At the r2SCAN+rVV10 level, C6H18Br4N2Po in Cc, monoclinic shows an average net Bader charge per N atom of -1.11 e, an average net Bader charge per H atom of 0.18 e, an average net Bader charge per C atom of 0.10 e, an average net Bader charge per Po atom of 0.81 e and an average net Bader charge per Br atom of -0.59 e.
At the r²SCAN level, Mn2N6Pu3 in I4/mmm, tetragonal shows an average net Bader charge per Mn atom of 1.48 e, an average net Bader charge per Pu atom of 1.98 e and an average net Bader charge per N atom of -1.48 e.